{"compound": "Gd₂NiO₆Pt", "space_group": "P2₁/c, monoclinic", "method": "r2SCAN+U", "E_hull [meV per atom]": 5, "ρ [g/cm^3]": 9.41, "formation energy with SOC [eV atom⁻¹]": -2.451}
{"compound": "Ag₂Br₆PbSn", "space_group": "R-3, rhombohedral", "method": "r2SCAN+rVV10", "E_hull [meV per atom]": 43, "cohesive energy of the solid [eV atom⁻¹]": 2.88, "ρ [g/cm^3]": 5.47, "formation energy with SOC [eV atom⁻¹]": -0.663}
{"compound": "CsRbSe₃", "space_group": "Cmc2₁, orthorhombic", "method": "r2SCAN+rVV10", "E_hull [meV per atom]": 0.0, "cohesive energy of the solid [eV atom⁻¹]": 2.94, "ρ [g/cm^3]": 4.33}
{"compound": "FrNdSe₂", "space_group": "R-3m, rhombohedral", "method": "r2SCAN+rVV10", "remark": "4f levels left out", "E_hull [meV per atom]": 0.0, "ρ [g/cm^3]": 6.23, "formation energy with SOC [eV atom⁻¹]": -1.982}
{"compound": "Ba2NiPaS5", "space_group": "Cmc21", "method": "r2SCAN+rVV10", "E_hull [meV per atom]": 48, "cohesive energy of the solid [eV atom⁻¹]": 5.39, "ρ [g/cm^3]": 5.26, "formation energy with SOC [eV atom⁻¹]": -1.884}
{"compound": "C₁₃H₁₈N₄O₂S", "space_group": "P-1, triclinic", "method": "r2SCAN+rVV10", "E_hull [meV per atom]": 223, "cohesive energy of the solid [eV atom⁻¹]": 4.61, "ρ [g/cm^3]": 1.36}
{"compound": "AcBr₂I", "space_group": "Cmcm, orthorhombic", "method": "r2SCAN+rVV10", "E_hull [meV per atom]": 5, "cohesive energy of the solid [eV atom⁻¹]": 4.27, "ρ [g/cm^3]": 6.30, "formation energy with SOC [eV atom⁻¹]": -2.192}
{"compound": "C₄H₆MnN₆O₃", "space_group": "P2₁/c, monoclinic", "method": "r2SCAN+rVV10", "E_hull [meV per atom]": 230, "cohesive energy of the solid [eV atom⁻¹]": 4.67, "ρ [g/cm^3]": 1.85}
{"compound": "C₂H₄N₈O₂Rb₂", "space_group": "P2₁/c, monoclinic", "method": "r2SCAN+rVV10", "E_hull [meV per atom]": 162, "cohesive energy of the solid [eV atom⁻¹]": 4.39, "ρ [g/cm^3]": 2.56}
{"compound": "Cl₇In₃S", "space_group": "P3m1, trigonal", "method": "r2SCAN+rVV10", "E_hull [meV per atom]": 17, "cohesive energy of the solid [eV atom⁻¹]": 3.18, "ρ [g/cm^3]": 3.69}
{"compound": "Br₇Cs₄U", "space_group": "C2/m, monoclinic", "method": "r2SCAN+U", "E_hull [meV per atom]": 51, "ρ [g/cm^3]": 4.00}
{"compound": "BiCs₂O₈PW", "space_group": "Ibca, orthorhombic", "method": "r2SCAN", "E_hull [meV per atom]": 0.0, "cohesive energy of the solid [eV atom⁻¹]": 5.17, "ρ [g/cm^3]": 5.58, "formation energy with SOC [eV atom⁻¹]": -2.215}
{"compound": "Cr₃Mn₃O₁₆Sb₂", "space_group": "Cm, monoclinic", "method": "r2SCAN+U", "E_hull [meV per atom]": 88, "ρ [g/cm^3]": 5.13, "formation energy with SOC [eV atom⁻¹]": -1.855}
{"compound": "F₅KRe", "space_group": "C2/c, monoclinic", "method": "r2SCAN", "E_hull [meV per atom]": 45, "cohesive energy of the solid [eV atom⁻¹]": 4.38, "ρ [g/cm^3]": 4.05, "formation energy with SOC [eV atom⁻¹]": -2.544}
{"compound": "Al₂Cl₈InK", "space_group": "R-3, rhombohedral", "method": "r2SCAN+rVV10", "E_hull [meV per atom]": 15, "cohesive energy of the solid [eV atom⁻¹]": 3.63, "ρ [g/cm^3]": 2.42}
{"compound": "C₁₀H₈O₅", "space_group": "P-1, triclinic", "method": "r2SCAN+rVV10", "E_hull [meV per atom]": 240, "cohesive energy of the solid [eV atom⁻¹]": 5.19, "ρ [g/cm^3]": 1.55}
{"compound": "HfNO₃Ta", "space_group": "P2₁, monoclinic", "method": "r2SCAN", "E_hull [meV per atom]": 52, "cohesive energy of the solid [eV atom⁻¹]": 7.54, "ρ [g/cm^3]": 10.46, "formation energy with SOC [eV atom⁻¹]": -2.933}
{"compound": "Ce₂Cs₃S₆Y", "space_group": "C2/m, monoclinic", "method": "r2SCAN+rVV10", "E_hull [meV per atom]": 6, "cohesive energy of the solid [eV atom⁻¹]": 4.96, "ρ [g/cm^3]": 4.35}
{"compound": "PoZn", "space_group": "F-43m, cubic", "method": "r2SCAN+rVV10", "E_hull [meV per atom]": 0.0, "cohesive energy of the solid [eV atom⁻¹]": 2.34, "ρ [g/cm^3]": 7.33, "formation energy with SOC [eV atom⁻¹]": -0.175, "experiment": "density = 7.2 g/cm³ (sphalerite)"}
{"compound": "B₄BaO₁₂V₃", "space_group": "P1, triclinic", "method": "r2SCAN+U", "E_hull [meV per atom]": 73, "ρ [g/cm^3]": 4.16}
{"compound": "F₃PS₄Sn₃", "space_group": "R3, rhombohedral", "method": "r2SCAN", "E_hull [meV per atom]": 49, "cohesive energy of the solid [eV atom⁻¹]": 3.71, "ρ [g/cm^3]": 3.33, "formation energy with SOC [eV atom⁻¹]": -1.187}
{"compound": "Br₆LiNaTc", "space_group": "P-31c, trigonal", "method": "r2SCAN+rVV10", "E_hull [meV per atom]": 15, "cohesive energy of the solid [eV atom⁻¹]": 3.13, "ρ [g/cm^3]": 4.17}
{"compound": "CsRb2Ge2Br7", "space_group": "C2/m", "method": "r2SCAN+rVV10", "E_hull [meV per atom]": 15, "cohesive energy of the solid [eV atom⁻¹]": 3.08, "ρ [g/cm^3]": 3.98}
{"compound": "SrZrO3", "space_group": "P4mm", "method": "r2SCAN", "E_hull [meV per atom]": 49, "cohesive energy of the solid [eV atom⁻¹]": 6.75, "ρ [g/cm^3]": 5.26, "experiment": "SrZrO3 (Pnma): density = 5.48 g/cm³"}
{"compound": "Ca3BN3", "space_group": "P4/mmm", "method": "r2SCAN", "E_hull [meV per atom]": 0.0, "cohesive energy of the solid [eV atom⁻¹]": 5.10, "ρ [g/cm^3]": 2.82}
{"compound": "C₂₆H₃₆NiO₄P₂", "space_group": "P-1, triclinic", "method": "r2SCAN+rVV10", "E_hull [meV per atom]": 160, "cohesive energy of the solid [eV atom⁻¹]": 4.66, "ρ [g/cm^3]": 1.40}
{"compound": "AuIrSe4", "space_group": "P2/m", "method": "r2SCAN", "E_hull [meV per atom]": 0.0, "cohesive energy of the solid [eV atom⁻¹]": 3.74, "ρ [g/cm^3]": 8.82, "formation energy with SOC [eV atom⁻¹]": -0.303}
{"compound": "Ho₂O₇Si₂", "space_group": "P-1, triclinic", "method": "r2SCAN", "remark": "4f levels left out", "E_hull [meV per atom]": 9, "ρ [g/cm^3]": 6.39, "experiment": "density = 6110 kg/m³ (293 K)"}
{"compound": "BrSeTl₃", "space_group": "C2/m, monoclinic", "method": "r2SCAN+rVV10", "E_hull [meV per atom]": 64, "cohesive energy of the solid [eV atom⁻¹]": 2.83, "ρ [g/cm^3]": 7.85, "formation energy with SOC [eV atom⁻¹]": -0.513}
{"compound": "BaMn₂O₁₄Si₄Sr₂", "space_group": "C2, monoclinic", "method": "r2SCAN+U", "E_hull [meV per atom]": 0.0, "ρ [g/cm^3]": 4.28}
{"compound": "ScTe₆Tl₃Y₂", "space_group": "C2/m, monoclinic", "method": "r2SCAN+rVV10", "E_hull [meV per atom]": 5, "cohesive energy of the solid [eV atom⁻¹]": 4.10, "ρ [g/cm^3]": 6.69, "formation energy with SOC [eV atom⁻¹]": -1.145}
{"compound": "Ag₂BaS₂SiTe₂", "space_group": "C2, monoclinic", "method": "r2SCAN+rVV10", "E_hull [meV per atom]": 72, "cohesive energy of the solid [eV atom⁻¹]": 3.89, "ρ [g/cm^3]": 5.45, "formation energy with SOC [eV atom⁻¹]": -0.817}